Calculated properties

## Cu3TaSeS3 (R3m, No. 160)
r²SCAN results
low-frequency dielectric constant: 6.3

## ZrPtGe (F-43m, No. 216), P = 6 GPa
PBEsol results
low-frequency dielectric constant: 20.0

## InAlCdO4 (R3m, No. 160)
PBEsol results
remark: doubtful
low-frequency dielectric constant: 10.5

## PbF4 (I4/mmm)
r²SCAN results
low-frequency dielectric constant: 9.4

## NbO2I (Ama2)
r2SCAN+rVV10 results
low-frequency dielectric constant: 14.1

## AcOBr (actinium oxybromide) (P4/nmm, No. 129)
PBEsol results
low-frequency dielectric constant: 13.5

## YBr4O(ClO2) (P-1, No. 2)
r2SCAN+rVV10 results
low-frequency dielectric constant: 8.9

## La2WO6 (I-42m)
r²SCAN results
low-frequency dielectric constant: 14.0

## Zr2N2S (P6_3/mmc, No. 194)
r²SCAN results
low-frequency dielectric constant: 21.7

## beta-silicon nitride (P6_3/m, No. 176), +1.5% biaxial strain parallel to (0001)
PBE results
low-frequency dielectric constant: 8.3
measured: unstrained Si3N4 (β, P63/m): static permittivity 7.9 (ceramic, 298 K)

## rhombohedral sodium azide
PBEsol results
low-frequency dielectric constant: 5.0
measured: static permittivity 6.4

## half-Heusler TiCoSb (F-43m), -1.2% biaxial strain in the (001) plane
PBEsol results
low-frequency dielectric constant: 29.9

## wurtzite CdS (P63mc), at 2 GPa
PBE results
remark: doubtful
low-frequency dielectric constant: 9.5
measured: CdS (P63mc) at ambient pressure: static permittivity 9.53 (300 K, for longitudinal acoustic mode)

## Zr3HfO8 (P-43m)
PBEsol results
low-frequency dielectric constant: 38.4

## LiCdGaF6 (P312, No. 149)
r²SCAN results
low-frequency dielectric constant: 6.7

## CsBr (Fm-3m), on the lattice of RbBr
PBEsol results
low-frequency dielectric constant: 4.8
measured: unstrained CsBr (Pm-3m): static permittivity 6.51 (298 K, at 1 MHz)